| Crystal | Symmetry | Case | Theory | Remark | Result |
|---|---|---|---|---|---|
| chalcopyrite ZnSnP2 | I-42d | Al on Zn's site | r2SCAN with HSE06 band edges | - | transition level below conduction band (+1/0) 0.01 eV |
| Zr₃La₄O₁₂ | P1 | La-site vacancy (VLa), Wyckoff position 1a (0.1, 0.27, 0.57) | HSE06 | further charges may be stable | transition level below conduction band (+3/+2) 4.60 eV; transition level above valence band (+2/+1) 1.21 eV; transition level below conduction band (+2/+1) 4.26 eV; transition level above valence band (+1/0) 1.26 eV; transition level below conduction band (+1/0) 4.21 eV |
| cubic Sc₂O₃ | - | Ru interstitial (Ruᵢ) | r2SCAN with HSE06 band edges | further charges may be stable | transition level below conduction band (+4/+3) 5.13 eV; transition level above valence band (+3/+2) 1.47 eV; transition level below conduction band (+3/+2) 4.22 eV; transition level above valence band (+2/+1) 3.91 eV; transition level below conduction band (+2/+1) 1.79 eV |
| YVO4 | I41/amd | N on O's site | r2SCAN with HSE06 band edges | further charges may be stable | transition level below conduction band (+3/+2) 3.79 eV; transition level above valence band (+2/0) 1.72 eV; transition level below conduction band (+2/0) 2.77 eV; transition level above valence band (0/-1) 2.27 eV; transition level below conduction band (0/-1) 2.22 eV |
| Ni2Sc2O7 | Fd-3m | N on O's site, site 48f at 0.34 0.12 0.12 | r2SCAN with HSE06 band edges | - | transition level below conduction band (+3/+2) 1.37 eV; transition level above valence band (0/-1) 1.92 eV |
| ZrO₂ | Pca2₁ | Nb at the Zr position (NbZr) | r2SCAN with HSE06 band edges | - | transition level below conduction band (0/-1) 1.25 eV |
| Ca3Al2O6 | I4/mmm | Fe on Al's site | r2SCAN with HSE06 band edges | - | transition level below conduction band (+1/0) 3.22 eV; transition level above valence band (0/-1) 2.79 eV; transition level below conduction band (0/-1) 1.41 eV; transition level above valence band (-1/-2) 3.79 eV; transition level below conduction band (-1/-2) 0.42 eV |